First-principles data

compound  space group  system  functional  remark  result
X2-Y2SiO5  C2/c, #15  Al_Si center, in the growth that favours it most  r2SCAN with HSE06 band edges  -  formation energy (charge +2, Fermi level at VBM) 0.94 eV; formation energy (charge 0, Fermi level at VBM) 1.80 eV; formation energy (charge -1, Fermi level at VBM) 3.24 eV
zinc-blende MgSe  F-43m  interstitial H, in the growth that favours it most  r2SCAN+rVV10 with HSE06 band edges  -  formation energy (charge +1, Fermi level at VBM) 0.29 eV; formation energy (charge 0, Fermi level at VBM) 2.71 eV; formation energy (charge -1, Fermi level at VBM) 4.28 eV
ordered Mg0.75Zn0.25O  Cm, #8  O_i center, in the growth that favours it most  r2SCAN with HSE06 band edges  -  formation energy (charge +1, Fermi level at VBM) 1.71 eV; formation energy (charge 0, Fermi level at VBM) 2.60 eV; formation energy (charge -1, Fermi level at VBM) 5.54 eV; formation energy (charge -2, Fermi level at VBM) 8.68 eV
Zn2AlO2N  Cmc2_1, #36  In_Zn center, in equilibrium with the phases into which the crystal would decompose  r2SCAN with HSE06 band edges  further charges may be stable  formation energy (charge +1, Fermi level at VBM) -1.44 eV; formation energy (charge -1, Fermi level at VBM) 5.75 eV
CdI2-type NiO2  -  V_O center, in equilibrium with the phases into which the crystal would decompose  r2SCAN+rVV10 with HSE06 band edges  -  formation energy (charge +1, Fermi level at VBM) 1.10 eV; formation energy (charge 0, Fermi level at VBM) 2.04 eV; formation energy (charge -1, Fermi level at VBM) 3.82 eV
larnite (Ca2SiO4)  -  V_Si center, in the growth that favours it most  r2SCAN with HSE06 band edges  further charges may be stable  formation energy (charge +2, Fermi level at VBM) 0.92 eV; formation energy (charge +1, Fermi level at VBM) 2.27 eV; formation energy (charge 0, Fermi level at VBM) 3.96 eV; formation energy (charge -1, Fermi level at VBM) 6.64 eV; formation energy (charge -2, Fermi level at VBM) 9.21 eV; formation energy (charge -3, Fermi level at VBM) 12.35 eV
ZnGa3ON3  P1  Ga on Zn's site, site 1a at 0.49 0.5 0.5, in equilibrium with the phases into which the crystal would decompose  r2SCAN with HSE06 band edges  -  formation energy (charge +1, Fermi level at VBM) -2.16 eV; formation energy (charge 0, Fermi level at VBM) 0.42 eV
Ba3SnP3  P21/c  N on P's site, site 4e at 0.34 0.03 0.08, in the growth that favours it most  r2SCAN+rVV10 with HSE06 band edges  further charges may be stable  formation energy (charge 0, Fermi level at VBM) 1.88 eV; formation energy (charge -1, Fermi level at VBM) 2.88 eV; formation energy (charge -2, Fermi level at VBM) 3.81 eV